At the spin-polarised G0W0@r²SCAN (with PBEsol+U's spin-orbit coupling added) level, CrNbO4 (Cmmm) (start: r²SCAN) shows a r2SCAN+G0W0 band gap with SOC of 1.44 eV, a conduction band edge spin splitting (r2SCAN+G0W0 with SOC) of 0.00 eV and an onset of unoccupied d states measured from the conduction band bottom (G0W0+SOC, r2SCAN starting point) of 0.00 eV.
At the r²SCAN+rVV10 level, Ni2SbTe2 (R-3m) shows a majority-minus-minority spin polarisation of the current of 0.0 %, a √⟨v_F²⟩ of 6.24 10⁵ m/s, a minimum plasma energy ħω_p over all directions of 5.33 eV, an electron mean free path–resistivity product λρ_0 of 8.8 10⁻¹⁶ Ω m², a best-axis resistivity scaling figure of merit ρ_0 × λ of 8.0 10⁻¹⁶ Ω m² and a ρλ figure of merit along the least favorable axis of 10.7 10⁻¹⁶ Ω m².
According to DFT-r2SCAN, Be3Al3C3N (R-3m) has an average volume per atom of 9.2 Å^3/atom.
At the r²SCAN+rVV10 level, the calcium magnesium cadmium antimonide CaMgCd4Sb4 (P-3m1) shows a net spin moment of 0.00 μB/atom.